{"compound": "Ti2FeAl2", "space_group": "#141", "method": "r2SCAN + spin-orbit coupling", "orbital moment per Ti atom (M ∥ c) [μB]": -0.004, "Ti orbital moment for magnetization along the a axis [μB]": -0.004}
{"compound": "Mn2FeIr9", "space_group": "#123", "method": "r2SCAN + spin-orbit coupling", "orbital moment per Mn atom (M ∥ c) [μB]": 0.067, "m_orb(Mn) for M ∥ [110] [μB]": 0.069}
{"compound": "Ti2CrCoIr2Ga2", "space_group": "#115", "method": "r2SCAN + spin-orbit coupling", "orbital moment per Ti atom (M ∥ c) [μB]": -0.008}
{"compound": "LaV(PO4)2", "space_group": "#12", "method": "r2SCAN + spin-orbit coupling", "m_orb(V) for M ∥ b [μB]": -0.038}